Computed values

According to r²SCAN, V2IrPt5 in Amm2, orthorhombic has a states at the Fermi level per eV per atom of its element (V 3d) of 1.19, a states at the Fermi level per eV per atom of its element (Ir 5d) of 1.07 and a states at the Fermi level per eV per atom of its element (Pt 5d) of 0.79. According to HSE12s, Zn2Sb in P63/mmc, hexagonal (in the Au2Sb lattice) has a calculated band gap of 0.00 eV. At the r²SCAN level, V8Mn2Co in C2/m, monoclinic shows a field gradient Vzz (Mn) of 0.77 ×10²¹ V/m², a field gradient's asymmetry (Mn) of 0.83, a quadrupole coupling size (Mn) of 6.14 MHz, a highest NQR line (Mn) of 1.67 MHz, a field gradient Vzz (Co) of 1.39 ×10²¹ V/m² and a field gradient's asymmetry (Co) of 0.29. According to BEEF-vdW, TiPt2Ag in I4/mmm, tetragonal has a calculated band gap of 0.00 eV.